Calculated properties

formula	case	functional	adhesion work on the Au(111) surface (r2SCAN meta-GGA) [J m-2]	adhesion-to-cohesion ratio for contact with gold (111) at the r²SCAN level	interfacial energy with Au(111) (r2SCAN) [J m-2]
K2NiF4-type barium orthostannate	partner: Au(111), face: (1 0 0)	r2SCAN	0.49	0.28	1.38